First-principles data

Task: estimate the DFT (r2SCAN) result for Zn2Ni9Mn (space group P4/mmm).
Answer: lightness (L*) 83, a* (CIELAB colour) 1, b* value 4 and C* value in CIELAB color space 4

Task: estimate the DFT (r2SCAN) result for ordered Ta0.5Nb0.5Mn (space group P4/mmm).
Answer: lightness (L*) 83, a* (CIELAB colour) -1, b* value 0.00 and C* value in CIELAB color space 1

Q: What does DFT (r2SCAN) give for Ni4SrSbAs2 (space group P4/mmm)?
A: The lightness (L*) is 76, the a* (CIELAB colour) is 4, the b* value is 12 and the C* value in CIELAB color space is 13.

Task: estimate the DFT (r2SCAN) result for Mg5Sc (space group Cmmm).
Answer: lightness (L*) 87, a* (CIELAB colour) -1, b* value 2 and C* value in CIELAB color space 3

Q: What does DFT (r2SCAN) give for Ba8Au2In3 (space group Cmmm)?
A: The lightness (L*) is 77, the a* (CIELAB colour) is -1, the b* value is 4 and the C* value in CIELAB color space is 4.

Task: estimate the DFT (r2SCAN) result for SnAu3Mg2Sr3 (space group Amm2).
Answer: lightness (L*) 80, a* (CIELAB colour) 2, b* value 7 and C* value in CIELAB color space 7

Task: estimate the DFT (r2SCAN) result for Ni2SrSi3 (space group Cmcm).
Answer: lightness (L*) 78, a* (CIELAB colour) 2, b* value 7 and C* value in CIELAB color space 8

Q: What does DFT (r2SCAN) give for monoclinic tungsten diphosphide?
A: The lightness (L*) is 73, the a* (CIELAB colour) is -3, the b* value is 0.00 and the C* value in CIELAB color space is 3.

Task: estimate the DFT (r2SCAN) result for Ga9Rh2Ca3 (space group Immm).
Answer: lightness (L*) 80, a* (CIELAB colour) -1, b* value 4 and C* value in CIELAB color space 4

Task: estimate the DFT (r2SCAN) result for Zn4Pt2Sc (space group P4_2/mnm).
Answer: lightness (L*) 79, a* (CIELAB colour) 4, b* value 2 and C* value in CIELAB color space 4

Task: estimate the DFT (r2SCAN) result for InZnAg4 (space group C2/m).
Answer: lightness (L*) 86, a* (CIELAB colour) 6, b* value 2 and C* value in CIELAB color space 7

Q: What does DFT (r2SCAN) give for Y5AgZn4 (space group P4/mmm)?
A: The lightness (L*) is 75, the a* (CIELAB colour) is -1, the b* value is 2 and the C* value in CIELAB color space is 2.

Task: estimate the DFT (r2SCAN) result for AlPtTi2 (space group Immm).
Answer: lightness (L*) 77, a* (CIELAB colour) -2, b* value 0.00 and C* value in CIELAB color space 2

Task: estimate the DFT (r2SCAN) result for ordered Pt3Ga0.5Al0.5 (space group P4/mmm).
Answer: lightness (L*) 83, a* (CIELAB colour) 0.00, b* value -4 and C* value in CIELAB color space 4

Q: What does DFT (r2SCAN) give for Pd6La2Ge3 (space group P-62m)?
A: The lightness (L*) is 78, the a* (CIELAB colour) is -3, the b* value is 2 and the C* value in CIELAB color space is 4.

Task: estimate the r2SCAN+rVV10 result for PbCs2As2S6 (space group P-3m1).
Answer: lightness (L*) 50, a* (CIELAB colour) 6, b* value 1 and C* value in CIELAB color space 6